First-principles data

Compound  Space group  Case  Method  Remark  Result
La6Sn2AsSe3  C2/m, No. 12  -  r2SCAN+rVV10  -  volume 31.0 Å³/atom
ottemannite Sn2S3  Pnma  holes  HSE06 with spin–orbit coupling  -  highest power factor over relaxation time (300 K) 8.3 ×10¹⁰ W/(m K² s); highest power factor over relaxation time (600 K) 17 ×10¹⁰ W/(m K² s); highest power factor over relaxation time (900 K) 25 ×10¹⁰ W/(m K² s)
MgNi2O3  Immm, No. 71  -  r2SCAN+U shifted to the HSE06 gap  -  refractive index at long wavelengths 2.01; electronic permittivity 4.03; refractive index at 589 nm 2.05; birefringence at long wavelengths 0.041; birefringence at 589 nm 0.048; Abbe number 31
C7H8S  P21/c  -  r2SCAN+rVV10  -  electrons per atom (filled shells, C 2p) 3.1; electrons per atom (filled shells, H 1s) 0.7; band centre from the valence band top (filled shells, H 1s) -5.69 eV; electrons per atom (filled shells, S 3p) 4.3; band centre from the valence band top (filled shells, S 3p) -2.37 eV
Be2SeS  I-42d  Al on Be's site, in the growth that favours it most  r2SCAN with HSE06 band edges  -  formation energy with Fermi level in mid gap 0.24 eV
non-crystalline Ge5S12Sb27Te56  -  -  r2SCAN with HSE06's shift  a learned potential made the glass  refractive index at 1550 nm 4.561
LaCuSbO  P4/nmm, No. 129  -  r²SCAN  -  wavelength (dip in reflectance) 670 nm; reflectance (dip in reflectance) 11 %
cubic perovskite SrTaO3  -  Se(i)  r²SCAN  -  binding energy of one added Se atom -1.22 eV; volume that one added Se atom takes up 6.7 Å³; change of the cell's net moment with one Se atom added 0.00 μB
Ru2RhNi2Al5  P4mm, No. 99  neutral V(Ru) (8-fold site), 40-atom simulation cell  PBEsol  -  density of states within about 0.4 eV of the Fermi level 0.419 states/eV per atom
TaVPd2Al2  P-4m2, No. 115  -  PBEsol  -  lowest optical phonon at the zone centre (negative if imaginary) 132.9 cm⁻¹
MoNi2Pd5  Pbam, No. 55  -  r²SCAN  -  reflectance (450 nm) 69 %; reflectance (550 nm) 73 %; reflectance (633 nm) 73 %; reflectance (650 nm) 73 %
Ca2Ag2Sn3  Cmcm, No. 63  -  r²SCAN  -  mean Bader charge (Ca) 1.40 e; mean Bader charge (Ag) -0.44 e; mean Bader charge (Sn) -0.64 e
fcc Ac (100)/rhombohedral NaLuS2 (10-14) interface  -  -  r2SCAN+rVV10  -  shortest distance across 3.02 Å; interface dipole -0.181 eV
LiAlO2  I-42d  -  HSE06  -  calculated least direct gap 7.18 eV
Mo2P  I4/mcm, No. 140  -  HSE06  -  volume 13.7 Å³/atom
YCoNiGe2  I-4m2  -  r²SCAN  -  field gradient Vzz (Ni) -1.75 ×10²¹ V/m²; field gradient's asymmetry (Ni) 0.00; quadrupole coupling size (Ni) 6.87 MHz; highest NQR line (Ni) 3.44 MHz; field gradient Vzz (Ge) 7.77 ×10²¹ V/m²; field gradient's asymmetry (Ge) 0.08
Y4AsS3  I4/mmm  -  r²SCAN  -  contrast of the reflectance between polarisations at 555 nm 5 points
La2(HPO3)3  Pnma, No. 62  -  r²SCAN  -  bulk over shear modulus 2.44; longitudinal sound speed 5.10 km/s; transverse sound speed 2.63 km/s; mean sound speed 2.94 km/s; Debye temperature 376 K; minimum lattice thermal conductivity 1.1 W/(m K)
Ba3Fe2GeO9  P-3m1  -  HSE06  -  spin polarisation near the Fermi level 28.25 %; largest spin moment on one atom 3.744 μB
C3H4N9O3Rb  P-1, No. 2  -  r2SCAN+rVV10  -  energy above hull 449 meV/atom; cohesive energy 4.40 eV/atom; density 2.19 g/cm³
Bi3GaS6  Cmc21, No. 36  Si(Ga)  HSE06  -  transition level above valence band (+1/0) 2.14 eV; transition level below conduction band (+1/0) 0.00 eV
hexagonal Na3Bi (0001) surface  P63/mmc, No. 194  outermost layer Na, subsurface NaBi, from the bulk band edges  HSE06  -  surface ionization energy 2.97 eV
C8H11Cl3CuN4O3  P-1, No. 2  -  r2SCAN+rVV10  -  energy above hull 175 meV/atom; cohesive energy 4.54 eV/atom; density 1.97 g/cm³
Ag2MnSiSe4  Pmn21, No. 31  -  r2SCAN+rVV10  -  energy above hull 25 meV/atom; cohesive energy 3.64 eV/atom; density 5.25 g/cm³
Sr3Ag4Al4  I-43m, No. 217  -  r²SCAN  -  interband ε2 (0.5 eV) 27; interband ε2 (0.75 eV) 40; interband ε2 (1 eV) 45; interband ε2 (1.25 eV) 28; interband ε2 (1.5 eV) 21; interband ε2 (2 eV) 21
AgVP2O7  P21/c  -  r2SCAN+U  -  effective density of valence states at 300 K 3.8e+20 per cm³; distance to the next valence band of its spin 0.00 eV; distance to the valence top of the other spin 0.98 eV
Ca2Ag4Al5  Fmmm, No. 69  -  r²SCAN  -  reflectance (450 nm) 59 %; reflectance (550 nm) 58 %; reflectance (633 nm) 59 %; reflectance (650 nm) 59 %
TlW(PO4)2  P-1, No. 2  -  r2SCAN+U  -  electron density of states mass 1.8 m_e; effective density of conduction states at 300 K 6.3e+19 per cm³; distance to the next conduction band of its spin 0.39 eV; distance to the conduction bottom of the other spin 0.49 eV; hole mass 6.4 m_e; hole density of states mass 5.7 m_e
C22H10O4  P-1, No. 2  -  r2SCAN+rVV10  -  energy above hull 242 meV/atom; cohesive energy 5.81 eV/atom; density 1.57 g/cm³
NaHS  R3m, No. 160  Te(S), 1/12 substitution  HSE06  doubtful: it includes the strain energy of another functional's geometry  substitution energy 1.14 eV
In2SbSe  P4/mmm, No. 123  -  r²SCAN  -  energy of formation -0.36 eV/atom
HfTiF6  R-3m  -  r2SCAN+U shifted to the HSE06 gap  -  refractive index at 589 nm (across c) 1.56; refractive index at 589 nm (along c) 1.55